SevenNet-l3i5 (machine-learned potential) predicts that Hg3S2Se [Cc, No. 9] (remark: without LO-TO splitting) has a highest phonon wavenumber at q = 0 (without LO–TO splitting) of 257 cm-1.
PBEsol+D3 predicts that ordered Ba0.5Sr0.5Te [R-3m, No. 166] (remark: without LO-TO splitting) has a highest phonon wavenumber at q = 0 (without LO–TO splitting) of 140 cm-1.
PBEsol gives ordered Mg0.25Zn0.75Se0.5Te0.5 [P3m1, No. 156] (8 GPa) (remark: without LO-TO splitting) a highest phonon wavenumber at q = 0 (without LO–TO splitting) of 363 cm-1.
PET-OMAD-S (machine-learned potential) predicts that Pd4Au4Bi [I4/mmm, No. 139] (remark: without LO-TO splitting) has a highest phonon wavenumber at q = 0 (without LO–TO splitting) of 154 cm-1.
r2SCAN+rVV10 gives AgV2F12 [P-1, No. 2] (remark: without LO-TO splitting) a highest phonon wavenumber at q = 0 (without LO–TO splitting) of 787 cm-1.
PET-OMat-S (machine-learned potential) predicts that CsMnInCl6 [P312, No. 149] (remark: without LO-TO splitting) has a highest phonon wavenumber at q = 0 (without LO–TO splitting) of 254 cm-1.
r²SCAN predicts that OsSbTe [P21/c, No. 14] (remark: without LO-TO splitting) has a highest phonon wavenumber at q = 0 (without LO–TO splitting) of 235 cm-1.
r²SCAN gives CuSeO3·2H2O [P212121, No. 19] (remark: without LO-TO splitting) a highest phonon wavenumber at q = 0 (without LO–TO splitting) of 3631 cm-1.
r²SCAN predicts that Ga3AlBAs5 [Imm2] (remark: without LO-TO splitting) has a highest phonon wavenumber at q = 0 (without LO–TO splitting) of 575 cm-1.
GFN1-xTB (tight binding) gives ZnRh7 [Fm-3m] (remark: without LO-TO splitting) a highest phonon wavenumber at q = 0 (without LO–TO splitting) of 220 cm-1.
PBEsol gives Ga5AlAs4Sb2 [Pmm2, No. 25] (remark: without LO-TO splitting) a highest phonon wavenumber at q = 0 (without LO–TO splitting) of 344 cm-1.
HSE06 predicts that Ba2AlNbO6 [Fm-3m] (remark: without LO-TO splitting) has a highest phonon wavenumber at q = 0 (without LO–TO splitting) of 781 cm-1.